DFT results

Sb₂Ge₂O₇ [C2/m] by SG4 -> hole mass (harmonic mean over directions) 1.324 m_e
Bi₆NbO₁₂ [R-3] by r²SCAN -> bulk modulus 76 GPa
α-As₂Se₃, Niᵢ defect by r²SCAN+rVV10 with HSE06 band edges (remark: further charges may be stable) -> transition level above valence band (+2/+1) 0.49 eV, transition level below conduction band (+2/+1) 1.51 eV, transition level above valence band (+1/0) 0.73 eV, transition level below conduction band (+1/0) 1.27 eV
LiFe(PO₄)(OH) [P-1] by r²SCAN+U -> rms displacement at 298 K (Li, a) 0.111 Å, rms displacement at 298 K (Li, b) 0.104 Å, rms displacement at 298 K (Li, c) 0.147 Å, rms displacement at 298 K (Fe, a) 0.070 Å, rms displacement at 298 K (Fe, b) 0.067 Å, rms displacement at 298 K (Fe, c) 0.069 Å
Pr₃Mn₄Sn₄ [Immm] by r²SCAN -> resistivity times mean free path along worst axis 43.3 ×10⁻¹⁶ Ω m²
Sr₂CaPbTe₄ [P2/m] by r²SCAN -> lattice constant a 8.066 Å, lattice constant b 4.659 Å, lattice constant c 8.087 Å, density 5.405 g/cm³, mean distance to the nearest neighbour 3.267 Å, β of the conventional cell 109.4 °
C₁₄H₁₀Br₂Cu₂N₄ [P2₁/c] by r²SCAN+rVV10 shifted to the HSE06 gap -> refractive index at 589 nm (at 12° from a) 2.06, refractive index at 589 nm (along b) 3.04, refractive index at 589 nm (at 39° from c) 3.49
C₆H₆N₄O₃Pb [P-1], V_{N} defect, site 2i at 0.32 0.63 0.91 by r²SCAN+rVV10 with HSE06 band edges (remark: further charges may be stable; Its formation energy is below zero at every Fermi level, so either the crystal takes up this defect in bulk, or a competing phase that would limit it isn't listed) -> zero phonon line (hole capture at charge 0) 2.51 eV, relaxation energy (hole capture at charge 0) 1.10 eV, mean phonon energy (hole capture at charge 0) 148 meV, classical barrier to nonradiative capture (hole capture at charge 0) 0.45 eV, emission peak if radiative (hole capture at charge 0) 1.41 eV, emission width at 300 K (hole capture at charge 0) 0.95 eV